Calculated properties

- SrNi2 (Fd-3m, no. 227): r2SCAN net magnetic moment μ 0.08 μ_B/atom
- Tl4Ca3F12 (R-3m, no. 166): r2SCAN theoretical bandgap energy 3.40 eV
- ordered In0.5Al0.5P (P3m1, no. 156): PBEsol on HSE06 bands + SOC hole mobility in the ab plane at 300 K 182.2 cm²/(V s), hole mobility μh along [001] at 300 K 76.92 cm²/(V s), in-plane averaged hole mobility μh (strained plane, T = 300 K) 182.2 cm²/(V s), μh,⊥ (⊥ to strained plane, T = 300 K) 76.92 cm²/(V s)
- Na2HgO2 (I4/mmm, no. 139), -3% biaxial strain in the (001) plane: PBEsol G_VRH 26.13 GPa, Young's modulus (Voigt–Reuss–Hill average) 68.36 GPa, single-crystal elastic constant C11 98.20 GPa, single-crystal elastic constant C12 33.05 GPa, single-crystal elastic constant C13 28.11 GPa
- tetragonal platinous sulfide, -1.5% uniaxial strain along [001]: r2SCAN strain energy per atom 2.688 meV atom⁻¹, uniaxial tensile stress (negative in compression) -3.061 GPa
- MnRhAs (P4/nmm): r2SCAN mass density 8.37 g/cm^3, cohesion energy 4.31 eV atom⁻¹, density of states at the Fermi energy 0.457 per eV per atom
- Rb2Ba2W3O12 (C2, no. 5): r2SCAN average volume per atom 18.4 Å^3/atom
- NiBr2Cl2 (P-3m1): r2SCAN+rVV10 average volume per atom 24.0 Å^3/atom
- Eu2IF3 (P4/nmm, no. 129): r2SCAN+rVV10 (remark: the magnetic order is undecided) largest atomic magnetic moment 6.77 μB, saturation magnetic polarisation Js 1.30 T, magnetic energy difference ΔE = E_other − EFM (lowest-energy other order) 0.0 meV per magnetic atom
- ScHO2 (Cmc21, no. 36), 2D form, 3 layers: rev-vdW-DF2 cleavage energy 0.80 J/m2
- Y2Ni2BeGe2 (I4/mmm): r2SCAN+rVV10 E_f -0.48 eV atom⁻¹
- K3Pt10Ge6 (Immm, no. 71): r2SCAN mass density 10.63 g/cm^3, energy above the lowest-energy combination of other phases 40 meV atom⁻¹, cohesion energy 4.75 eV atom⁻¹, density of states at the Fermi energy 0.36 per eV per atom
- InGaNSb (R3m): PBE+D3(BJ) average volume per atom 21.7 Å^3/atom
- wurtzite MgSe (P63mc), at 1.5 GPa: PBEsol average volume per atom 25.4 Å^3/atom
- filled skutterudite KFe4Sb12, double counting: fixed, kelvin: 600: PBEsol+DMFT at 600 K with a fixed double counting, paramagnetic DMFT gap in the paramagnetic phase 0.0 eV, effective mass enhancement from dynamical mean-field theory 1.8, DMFT Sommerfeld coefficient per mole of formula units 160.2 mJ/(mol K²), largest persistent on-site moment along one axis in the paramagnetic DMFT solution 0.9 μB, maximum instantaneous local moment along a single axis (DMFT) 1.83 μB
- SbOF3 (Cmc21, no. 36): r2SCAN+rVV10 mass density 5.01 g/cm^3, energy above the lowest-energy combination of other phases 3 meV atom⁻¹, cohesion energy 3.83 eV atom⁻¹
- ScRu2NbTe2 (P-4m2, no. 115): r2SCAN optical permittivity ε_opt 16.79, frequency of the lowest-lying optical mode 111 cm⁻¹, highest zone-centre vibrational frequency including the LO shift 287 cm⁻¹, largest principal refractive index 4.14, average Ru BEC -6.16 e
- TaI2Br3 (Pmmn): rev-vdW-DF2 mass density 4.64 g/cm^3, energy above the lowest-energy combination of other phases 64 meV atom⁻¹
- GdPd (Pm-3m): r2SCAN largest atomic magnetic moment 7.12 μB, saturation magnetic polarisation Js 0.00 T, magnitude of the spin polarisation P at the Fermi energy 0.0 %, magnetic energy difference ΔE = E_other − EFM (lowest-energy other order) -5 meV per magnetic atom [lab value: GdPd (CrB type, Cmcm): saturation magnetisation 2.02 T (polycrystal, 3.95 K, vibrating sample magnetometer)]
- ordered Ge0.75Si0.25O2 (P2/m, no. 10), +2.4% biaxial strain in the (010) plane, other dimensions held: PW91 theoretical minimum vertical band gap 1.418 eV
- SrPd5P3 (Cmcm, no. 63): r2SCAN mass density 7.73 g/cm^3, energy above the lowest-energy combination of other phases 25 meV atom⁻¹, cohesion energy 4.32 eV atom⁻¹, density of states at the Fermi energy 0.35 per eV per atom
- BiBr2Cl (C2/m, no. 12): r2SCAN+D4 layer exfoliation energy 8.0 meV/Å²
- La8LuIr (Cmcm, no. 63): r2SCAN E_f -0.17 eV atom⁻¹
- NaScV3O5 (Pmc21, no. 26): r2SCAN+U largest atomic magnetic moment 2.19 μB